Zr2Fe3Si(21-30) slab (P6_3/mmc) / r²SCAN / γ_surf 2.4 J m⁻²
InSnVCl6 (P312) / r²SCAN+U+rVV10 / In-site V_zz -0.69 ×10²¹ V/m² / (V_xx − V_yy)/V_zz at the In site 0.00 / In quadrupolar coupling magnitude 12.9 MHz / maximum indium nuclear quadrupole resonance (NQR) frequency 2.14 MHz / Sn-site V_zz 3.56 ×10²¹ V/m² / (V_xx − V_yy)/V_zz at the Sn site 0.00
ye'elimite (Ca4Al6O12(SO4)) (I-43m) / r²SCAN (remark: signs depend on the cell's orientation) / second harmonic generation (SHG) coefficient d14 -0.37 pm/V
Ba3GaS4Cl (Pnma) / HSE06 / calculated E_g (direct) 4.20 eV / calculated band gap including spin-orbit coupling 4.19 eV